Within DFT-PBEsol, Mn2FeNi in I-4m2 (remark: doubtful) is found to have a single-crystal elastic constant C12 of 174.0 GPa, a single-crystal elastic constant C13 of 112.5 GPa, a single-crystal elastic constant C33 of 266.6 GPa, a single-crystal elastic constant C44 of 168.5 GPa, a maximum local spin moment of 2.012 μB and a VRH Poisson's ratio of 0.216.